First-principles data

At the SCAN level, TiCr3Te6 (space group P-31m, #162) (remark: the magnetic order is undecided) shows a total magnetic moment per atom of 1.0 μB/atom.
At the r2SCAN+rVV10 with HSE06 band edges level, Li on Cd's site in CdZn2Te3 (space group Cc) shows an ε(0/−) − E_v of 0.06 eV and an E_c − ε(0/−) of 1.96 eV.
According to PET-OMAD-S (machine-learned potential), Zn3Cu2Ca (space group P6/mmm, #191) has a B_0 of 85 GPa.
According to r2SCAN, a-Ta-La-Ti-Si-O (cation ratio Ta:La:Ti:Si = 34:30:27:9) (remark: a learned potential made the glass) has a static k value of 20.401.
According to r2SCAN+rVV10, C15H8FNO2 (space group P-1) has a hole effective mass at 10° from the b axis of 4.0 m_0, a hole effective mass at 17° from the a axis of 6.1 m_0 and an effective mass of holes at 14° to the ab-plane normal of 8.3 m_0.
At the HSE06+BSE level, CdSrH2O2F2 (space group Pm, #6) shows a binding energy of the first direct exciton of 1.130 eV, an energy of the first bright exciton of 3.825 eV and a refractive index at 589 nm including excitonic effects of 1.670.
At the r2SCAN level, Sn2Al2Au5 (space group P-1, #2) shows a n(Sn 5p) per atom summed over filled states of 2.6 and a centre of gravity of the occupied Sn 5p states with respect to the Fermi energy of -3.57 eV.
According to r2SCAN, CaRbCsFI3 (space group Imm2, #44) has a lowest zone-center optical phonon frequency (negative if imaginary) of 25.50 cm-1, an average high-frequency dielectric constant of 2.920 and a static refractive index n(0) averaged over directions of 1.709.
According to PBEsol, SrYAuS3 (space group C2/m) (remark: without LO-TO splitting) has a top zone-centre optical mode of 288 cm-1.
According to r2SCAN+rVV10, Co5La12S (space group C2/m, #12) has a formation energy of -0.2 eV per atom.
According to r2SCAN+rVV10 and r2SCAN, GaSe2 (space group P1, #1) has a centre wavenumber of the strongest Raman band of 234 cm-1, an area % of the strongest Raman peak of 27, a Raman efficiency of the strongest peak of 22000 ×10⁻⁹ per cm per sr, a Raman efficiency summed over all modes of 84000 ×10⁻⁹ per cm per sr and a directionally averaged high-frequency permittivity of 8.57.
At the r2SCAN+rVV10 level, C12H16CaN12O16Rb2 (space group C2/m, #12) shows a n(Rb 4p) per atom summed over filled states of 6.0, an occupied Rb 4p band center relative to the valence band maximum of -7.80 eV, a n(C 2p) per atom summed over filled states of 1.8, an occupied C 2p band center relative to the valence band maximum of -6.29 eV, a n(O 2p) per atom summed over filled states of 4.8 and an occupied O 2p band center relative to the valence band maximum of -2.70 eV.